Calculated properties

B4Ir3OsY2 (C2) was studied in DFT (PBE), where its net moment equals 0.00 μB/formula unit.
Within r2SCAN meta-GGA, Y5Bi2O6F9 (Aem2) is found to have a total magnetic moment of 0.00 μB/formula unit.
Within DFT-LDA, AgCNi3 (Pm-3m) is found to have a total magnetic moment of 0.00 μB per formula unit.
CdMn (Pm-3m) was studied in r2SCAN meta-GGA (remark: the magnetic order is undecided), where its total magnetic moment equals 4.11 μB/formula unit.
C2CeNi (Amm2) was studied in r2SCAN0 (remark: in its own antiferromagnetic order), where its net moment equals 0.00 μB/formula unit.
FeNi6Al (P4/mmm) was studied in DFT (PBE), where its magnetic moment equals 5.43 μB/formula unit.
CCaF2O3Ra (P63/mmc) was studied in DFT (PBEsol), where its total magnetic moment equals 0.00 μB per formula unit.
Ni6Pd15Tc23 (Pm) was studied in r2SCAN meta-GGA, where its magnetic moment per formula unit equals 0.00 μB.
Within r2SCAN meta-GGA, zinc metagermanate (Pnma) is found to have a net moment of 0.00 μB per formula unit.
CsPbS4V (I222) was studied in DFT (PBE), where its magnetic moment equals 0.00 μB/formula unit.
Within DFT-LDA, FePd6Pt (P4/mmm) is found to have a net moment per formula unit of 4.75 μB.
CaLa2SnO6 (R-3) was studied in r2SCAN meta-GGA, where its magnetic moment per formula unit equals 0.00 μB.